| crystal | space group | theory | remark | result |
|---|---|---|---|---|
| hafnium diselenide | Pa-3 | optB88-vdW | - | unit cell volume (12 atoms) 287.2 Å³; volume per atom 23.93 Å³ |
| Hg2PbBi5 | Cm | PET-OMat-S (machine-learned potential) | doubtful: it relaxed to a cell whose proportions differ from the given one's by over 8% | unit cell volume 513.6 Å³; number of formula units Z 2 |
| BaCd2F6 | P-31m | r²SCAN | - | unit cell volume 164.1 Å³; number of formula units Z 1 |
| Dy4As3S | I4/mmm | r²SCAN | - | unit cell volume (16 atoms) 376.6 Å³ |
| ordered Zr0.5Ti0.5Si | Pmmm | MACE-MPA-0 (machine-learned potential) | - | unit cell volume (4 atoms) 66.20 Å³; volume per atom 16.55 Å³ |
| NaScSn2O6 | R3 | SevenNet-l3i5+D3(BJ) (machine-learned potential) | - | unit cell volume (hexagonal axes) 367.4 Å³; number of atoms in the cell 30 |
| Co2ZrWO8 | Amm2 | PET-OMat-S (machine-learned potential) | not the ground state | unit cell volume 328.4 Å³; number of formula units Z 2 |
| Y2ZrO3 | I4/mmm | r²SCAN | - | unit cell volume 159.9 Å³; number of formula units Z 2 |
| AgAuI4 | P21/c | optB86b-vdW | - | unit cell volume (Z = 2) 397.4 Å³ |
| zincblende gallium arsenide | - | PBEsol | - | unit cell volume (8 atoms) 184.2 Å³ |
| Y2Ni3MnGe4 | P-4m2 | r²SCAN | - | unit cell volume 163.0 Å³; number of formula units Z 1 |
| LaAgSb2 | P4/nmm | r²SCAN | - | unit cell volume 215.4 Å³; number of formula units Z 2; volume per atom 26.92 Å³ |
| WIr2Ga | P4/mmm | BEEF-vdW | - | unit cell volume (4 atoms) 59.23 Å³; volume per atom 14.81 Å³ |
| K2AlHTe2 | Ibam | r²SCAN+rVV10 | - | unit cell volume (Z = 4) 849.8 Å³ |
| Sr3Ca3GeO8 | C2/m | SevenNet-0+D3(BJ) (machine-learned potential) | - | unit cell volume (Z = 2) 460.8 Å³; volume per atom 15.36 Å³ |
| LaF | P42/mmc | r²SCAN | - | unit cell volume 95.60 Å³; number of atoms in the cell 4 |
| MgSc2SnO6 | Imm2 | SevenNet-l3i5+D3(BJ) (machine-learned potential) | - | unit cell volume 240.5 Å³; number of atoms in the cell 20 |
| In3AsSb2 | P63mc | HISS | - | unit cell volume (Z = 2) 384.9 Å³ |
| Hf5CuAl3 | P63/mcm | r²SCAN | - | unit cell volume (18 atoms) 340.0 Å³ |
| In3Al2BAs6 | P3m1 | r²SCAN | - | unit cell volume (12 atoms) 289.9 Å³ |
| Hf3Si | I-4 | r²SCAN | - | unit cell volume (Z = 8) 634.9 Å³; volume per atom 19.84 Å³ |
| Sr(OH)F·H2O | Pmc21 | r²SCAN+rVV10 | - | unit cell volume 137.2 Å³; number of atoms in the cell 14 |
| Sr2Pb2HoCu3O8 | P4/mmm | r²SCAN+U | - | unit cell volume (Z = 1) 228.2 Å³ |
| Ra3Er2O5Br2 | I4/mmm | r²SCAN | - | unit cell volume 522.2 Å³; number of atoms in the cell 24 |
| In3GaP3Sb | R3m | PBE0 | - | unit cell volume (hexagonal axes, 24 atoms) 632.7 Å³ |
| potassium tetratitanate | P-3c1 | r²SCAN | - | unit cell volume 387.6 Å³; number of formula units Z 2; volume per atom 12.92 Å³ |
| BaV3O8 | C2/m | r²SCAN | - | unit cell volume (Z = 2) 363.1 Å³ |
| Ta4WTiC6 | C2/m | vdW-DF-cx | - | unit cell volume (24 atoms) 258.5 Å³ |
| NaLiAg4Cl6 | Cmmm | MS-PBEl | - | unit cell volume 527.1 Å³; number of atoms in the cell 24; volume per atom 21.96 Å³ |
| diiron phosphide | P-62m | r²SCAN, at 300 K with vibrations | - | unit cell volume (Z = 3) 99.90 Å³; volume per atom 11.10 Å³ |
| CaB2SiS6 | P1 | PBEsol | - | unit cell volume 176.9 Å³; number of atoms in the cell 10 |
| CeBePuN3 | P21/m | r²SCAN | - | unit cell volume 164.0 Å³; number of atoms in the cell 12 |